Computed values

1. CsCdAlP2 [C2/m]: PBEsol unit cell volume (Z = 4) 551.5 Å³
2. NaIr$_{3}$B [#191]: PBEsol volume of the conventional unit cell (10 atoms) 139.7 Å³
3. HfSc$_{3}$Ir$_{2}$ [#42]: r2SCAN unit cell volume 481.3 Å³, number of atoms in the cell 24, volume per atom 20.05 Å³
4. Sr$_{3}$NbFe$_{2}$S$_{9}$ [#164]: PBEsol unit cell volume (15 atoms) 300.1 Å³, volume per atom 20.01 Å³